First-principles data

Within r²SCAN, NiAsTe in Pmn21 is found to have an interband ε2 (0.5 eV) of 42, an interband ε2 (0.75 eV) of 25, an interband ε2 (1 eV) of 25, an interband ε2 (1.25 eV) of 22, an interband ε2 (1.5 eV) of 23 and an interband ε2 (2 eV) of 26.
InSn3 in Immm was studied in r²SCAN, where its interband ε2 (0.5 eV) equals 104, its interband ε2 (0.75 eV) equals 47, its interband ε2 (1 eV) equals 34, its interband ε2 (1.25 eV) equals 39, its interband ε2 (1.5 eV) equals 49 and its interband ε2 (2 eV) equals 29.
ZrTiSbAs in P-3m1, #164 was studied in r²SCAN, where its interband ε2 (0.5 eV) equals 52, its interband ε2 (0.75 eV) equals 40, its interband ε2 (1 eV) equals 34, its interband ε2 (1.25 eV) equals 25, its interband ε2 (1.5 eV) equals 21 and its interband ε2 (2 eV) equals 18.
Within r²SCAN, YbPdIn2 in Cmcm is found to have an interband ε2 (3 eV) of 11 and an interband ε2 (5 eV) of 5.0.